NaScSnF6 (C2/c, No. 15) / r²SCAN / cell volume 563.0 Å³ / number of formula units Z 4
Na3Ag2F4Br (Cm, No. 8) / r2SCAN+D3(BJ) / cell volume (20 atoms) 312.2 Å³ / volume per atom 15.61 Å³
CuBiO2 (C2/m, No. 12) / r²SCAN / cell volume (16 atoms) 274.9 Å³
LuPt6AgB2 (P6/mmm, No. 191) / r²SCAN / cell volume 149.3 Å³ / number of atoms in the cell 10
CuAl2O4 (Fd-3m, No. 227) / GGA-PBEsol / cell volume (Z = 8) 528.1 Å³
W3Mn20C6 (R-3m) / r²SCAN / cell volume (hexagonal axes, Z = 3) 937.9 Å³ / volume per atom 10.78 Å³
Cd2SeTe (R3m, No. 160) / GGA-PBEsol / cell volume (hexagonal axes) 373.9 Å³ / number of atoms in the cell 12
MgDy2Mn2 (P4/mbm, No. 127) / GGA-PBE / cell volume 222.6 Å³ / number of atoms in the cell 10
Sr2MgBi2 (Cmc2_1, No. 36) / PET-OMat-S (machine-learned potential) / cell volume 732.0 Å³ / number of atoms in the cell 20
LiAu14Zn10In3 (P1, No. 1) / r²SCAN / cell volume (Z = 2) 938.6 Å³
trirutile LiTaWO6 / r²SCAN / cell volume (18 atoms) 203.0 Å³ / volume per atom 11.28 Å³
PrPd2In (Fm-3m, No. 225) / r²SCAN (remark: doubtful: the run may have ended in a false, metastable or unconverged electronic or spin state) / cell volume 325.9 Å³ / number of formula units Z 4 / volume per atom 20.37 Å³
Ni2In3 (P-3m1, No. 164) / r²SCAN / cell volume 87.90 Å³ / number of atoms in the cell 5 / volume per atom 17.58 Å³
Cu2STe (P4mm, No. 99) / PBE+D3(BJ) / cell volume 73.28 Å³ / number of atoms in the cell 4 / volume per atom 18.32 Å³
EuSn2Si2 (P4_2mc, No. 105) / PBE+U / cell volume 556.8 Å³ / number of formula units Z 4
MnNbCo4 (F-43m, No. 216) / r²SCAN / cell volume 296.9 Å³ / number of formula units Z 4